{"formula": "GaCa2IO6", "sg": "R3", "xc": "DFT-HSE06", "conventional cell volume (hexagonal axes) [Å³]": 451.3, "number of formula units Z": 3, "volume per atom [Å³]": 15.04}
{"formula": "InIr2Y3", "sg": "P4/mmm", "xc": "DFT-r2SCAN", "volume of the conventional unit cell (Z = 1) [Å³]": 133.7}
{"formula": "GaIr2CaGe", "sg": "P4/nmm", "xc": "DFT-r2SCAN", "unit cell volume (Z = 2) [Å³]": 179.2}
{"formula": "AgTiHfMg", "sg": "P4mm", "xc": "TM", "cell volume (Z = 1) [Å³]": 75.72, "volume per atom [Å³]": 18.93}
{"formula": "ZrSbAs", "sg": "Pnnm", "xc": "DFT-r2SCAN", "conventional cell volume (Z = 8) [Å³]": 526.6}
{"formula": "CdHgSSe", "sg": "P3m1", "xc": "DFT-PBE", "volume of the conventional unit cell [Å³]": 113.3, "number of formula units Z": 1}
{"formula": "InAlO3", "sg": "R32", "xc": "DFT-r2SCAN", "unit-cell volume (hexagonal axes) [Å³]": 316.6, "number of atoms in the cell": 30}
{"formula": "HfCl3Br", "sg": "Pmn21", "xc": "r²SCAN+D3(BJ)", "conventional cell volume [Å³]": 331.6, "number of formula units Z": 2, "volume per atom [Å³]": 33.16}
{"formula": "Rb3ClIBr", "sg": "Imm2", "xc": "MS1", "conventional cell volume [Å³]": 532.7, "number of atoms in the cell": 12, "volume per atom [Å³]": 44.39}
{"formula": "Au2MgF12", "sg": "P-4m2", "xc": "r²SCAN+rVV10", "unit cell volume [Å³]": 225.3, "number of atoms in the cell": 15}
{"formula": "ThLaSbS", "sg": "R3m", "xc": "rev-vdW-DF2", "volume of the conventional unit cell (hexagonal axes) [Å³]": 339.7, "number of atoms in the cell": 12}
{"formula": "CuHfGe", "sg": "P63/mmc", "xc": "r²SCAN+rVV10", "unit cell volume [Å³]": 94.18, "number of formula units Z": 2}